Computed values

r2SCAN+rVV10 gives CrSbSe3 [Pnma, #62] (T = 600 K) a frequency below which heat is carried in 100 nm grains (50%) of 58 cm-1 and a frequency below which heat is carried in 100 nm grains (90%) of 129 cm-1. r2SCAN meta-GGA gives BaTa2O6 (barium tantalum oxide) [P-31m, #162] (T = 300 K) a frequency below which heat is carried in 100 nm grains (50%) of 61 cm-1 and a frequency below which heat is carried in 100 nm grains (90%) of 233 cm-1. r2SCAN+rVV10 gives AgAuS2 (silver gold sulfide) [C2/m, #12] (T = 600 K) a frequency below which heat is carried in 100 nm grains (50%) of 71 cm-1 and a frequency below which heat is carried in 100 nm grains (90%) of 249 cm-1. r2SCAN meta-GGA gives ScRhF6 [R-3] (at 300 K) a frequency below which heat is carried in 100 nm grains (50%) of 80 cm-1 and a frequency below which heat is carried in 100 nm grains (90%) of 290 cm-1. r2SCAN meta-GGA predicts that GeRuTe [P21/c] (at 600 K) has a frequency below which heat is carried in 100 nm grains (50%) of 87 cm-1 and a frequency below which heat is carried in 100 nm grains (90%) of 165 cm-1. r2SCAN+U predicts that CoAl3O6 (cobalt aluminum oxide) [R3, #146] (T = 300 K) has a frequency below which heat is carried in 100 nm grains (50%) of 192 cm-1 and a frequency below which heat is carried in 100 nm grains (90%) of 389 cm-1. r2SCAN+rVV10 gives defect chalcopyrite CdIn2Te4 (T = 300 K) a frequency below which heat is carried in 100 nm grains (50%) of 31 cm-1 and a frequency below which heat is carried in 100 nm grains (90%) of 55 cm-1. r2SCAN meta-GGA gives ordered Sr0.5Ca0.5GaN [P4mm, #99] (T = 600 K) a frequency below which heat is carried in 100 nm grains (50%) of 94 cm-1 and a frequency below which heat is carried in 100 nm grains (90%) of 360 cm-1. r2SCAN meta-GGA gives BaGe4O9 [P321, #150] (T = 600 K) a frequency below which heat is carried in 100 nm grains (50%) of 72 cm-1 and a frequency below which heat is carried in 100 nm grains (90%) of 314 cm-1. r2SCAN meta-GGA gives CaO2 (calcium oxide) [C2/c, #15] (T = 300 K) a frequency below which heat is carried in 100 nm grains (50%) of 170 cm-1 and a frequency below which heat is carried in 100 nm grains (90%) of 273 cm-1. r2SCAN+rVV10 predicts that ordered GaSb0.5P0.5 [P-4m2, #115] (T = 300 K) has a frequency below which heat is carried in 100 nm grains (50%) of 68 cm-1 and a frequency below which heat is carried in 100 nm grains (90%) of 151 cm-1. r2SCAN meta-GGA gives Mg2Ta2O7 [P-1] (at 600 K) a frequency below which heat is carried in 100 nm grains (50%) of 76 cm-1 and a frequency below which heat is carried in 100 nm grains (90%) of 434 cm-1.